Simulation summary

Q: What does HSE06+D3 give for PbCdBr4 [R-3m]?
A: The unit cell volume (hexagonal axes, 36 atoms) is 1108 Å³.

Q: What does r2SCAN give for sodalite-type MgO?
A: The unit cell volume is 172.5 Å³ and the number of formula units Z is 6.